{"compound": "FeBe35Se36", "space_group": "P1", "method": "r2SCAN", "volume of the conventional unit cell (72 atoms) [Å³]": 1326, "volume per atom [Å³]": 18.42}
{"compound": "CoLaH6", "space_group": "R-3m", "method": "PET-OMat-S (machine-learned potential)", "volume of the conventional unit cell (hexagonal axes, 24 atoms) [Å³]": 202.0}
{"compound": "rock-salt MgS", "space_group": "Fm-3m", "method": "PET-MAD-S 1.6+D3(BJ) (machine-learned potential)", "volume of the conventional unit cell [Å³]": 138.6, "number of atoms in the cell": 8}
{"compound": "AlGa2InSb4", "space_group": "Ama2", "method": "LDA", "volume of the conventional unit cell [Å³]": 934.2, "number of formula units Z": 4}
{"compound": "C6H5HgN5S2", "space_group": "C2/c", "method": "r²SCAN+rVV10", "volume of the conventional unit cell [Å³]": 2041, "number of atoms in the cell": 152, "volume per atom [Å³]": 13.43}
{"compound": "Cu2BeGeS4", "space_group": "C2", "method": "r2SCAN", "volume of the conventional unit cell [Å³]": 274.0, "number of formula units Z": 2}
{"compound": "Cu2Mg2Sr3As4", "space_group": "P-3m1", "method": "HSE06", "volume of the conventional unit cell [Å³]": 259.8, "number of formula units Z": 1}
{"compound": "Pd2NiSi3", "space_group": "Pnma", "method": "r2SCAN", "volume of the conventional unit cell (Z = 4) [Å³]": 331.9}
{"compound": "Cs5F4I", "space_group": "C2/m", "method": "HSE06", "volume of the conventional unit cell [Å³]": 708.6, "number of formula units Z": 2, "volume per atom [Å³]": 35.43}
{"compound": "SbO2", "space_group": "Pna2_1", "method": "PBEsol", "volume of the conventional unit cell (24 atoms) [Å³]": 312.7}
{"compound": "Ta4Au4C3", "space_group": "R-3m", "method": "r2SCAN", "volume of the conventional unit cell (hexagonal axes, 33 atoms) [Å³]": 473.6}
{"compound": "cubic perovskite SnCsI3", "method": "AM05", "volume of the conventional unit cell [Å³]": 241.3, "number of formula units Z": 1}
{"compound": "Ti3Ir2CoAl3", "space_group": "P-62m", "method": "r2SCAN", "volume of the conventional unit cell [Å³]": 131.6, "number of atoms in the cell": 9}
{"compound": "Zn2LaPN4", "space_group": "I-42m", "method": "HSE06", "volume of the conventional unit cell (16 atoms) [Å³]": 190.6}
{"compound": "Al2In4Sb3As3", "space_group": "Pmm2", "method": "PET-OMAD-S (machine-learned potential)", "volume of the conventional unit cell (Z = 1) [Å³]": 352.5}
{"compound": "Pt5Pd2Ni5", "space_group": "C2/m", "method": "r2SCAN", "volume of the conventional unit cell [Å³]": 324.0, "number of formula units Z": 2}
{"compound": "AuNi4Ti", "space_group": "F-43m", "method": "r2SCAN", "volume of the conventional unit cell [Å³]": 293.6, "number of atoms in the cell": 24}
{"compound": "gamma-Na2B4O7", "space_group": "P-1", "method": "r2SCAN", "volume of the conventional unit cell (Z = 6) [Å³]": 789.4, "volume per atom [Å³]": 10.12}
{"compound": "Ba2PbZrO6", "space_group": "P4/mmm", "method": "MACE-MPA-0 (machine-learned potential)", "volume of the conventional unit cell (Z = 1) [Å³]": 159.3}
{"compound": "Pd2ZrMg", "space_group": "P4/mmm", "method": "HSE06", "volume of the conventional unit cell (Z = 1) [Å³]": 71.10}
{"compound": "AlGaAsSb", "space_group": "R3m", "method": "PBEsol", "volume of the conventional unit cell (hexagonal axes, 12 atoms) [Å³]": 308.6}
{"compound": "Ti2HfCN", "space_group": "Imm2", "method": "r²SCAN-L", "volume of the conventional unit cell [Å³]": 127.4, "number of atoms in the cell": 10}
{"compound": "WSTe", "space_group": "P6_3mc", "method": "rev-vdW-DF2", "volume of the conventional unit cell (6 atoms) [Å³]": 129.9, "volume per atom [Å³]": 21.65}
{"compound": "Bi2GaZr2Hf4", "space_group": "Amm2", "method": "PBEsol", "volume of the conventional unit cell [Å³]": 389.2, "number of atoms in the cell": 18, "volume per atom [Å³]": 21.62}